Computed values

YIr on top of α-Ga2O3(0001)
functional: r2SCAN meta-GGA
energy per unit interface area: -1.47 J/m2

PtSi on top of Si(111), with Bi segregation
functional: r2SCAN meta-GGA
energy per unit interface area: 0.98 J/m2

Nb3Ga2 on top of InGaAs2(001)
functional: r2SCAN meta-GGA
energy per unit interface area: 0.35 J/m2

Ir on top of BeTe(110)
functional: r2SCAN meta-GGA
energy per unit interface area: 1.33 J/m2

HfAl3 on top of Cd2SeTe(110)
functional: r2SCAN meta-GGA
energy per unit interface area: 0.82 J/m2

IrSi on top of InAlAs2(001)
functional: r2SCAN meta-GGA
energy per unit interface area: 1.31 J/m2

GdSi2 on top of diamond(100)
functional: r2SCAN meta-GGA
energy per unit interface area: 3.65 J/m2

CoGa3 on top of AlSb(001)
functional: r2SCAN meta-GGA
energy per unit interface area: 0.83 J/m2

Zn on top of CdSe(000-1)
functional: r2SCAN meta-GGA
energy per unit interface area: 0.09 J/m2

ScPt3 on top of 4H-SiC(000-1)
functional: r2SCAN meta-GGA
energy per unit interface area: 1.29 J/m2

ScIr2 on top of ZnO(000-1)
functional: r2SCAN meta-GGA
energy per unit interface area: -2.35 J/m2